DD-RSH-CAM with spin-orbit coupling predicts that Cd3Se2S (Cc) has a calculated DD-RSH-CAM minimum direct gap minus fundamental gap of 0.00 eV.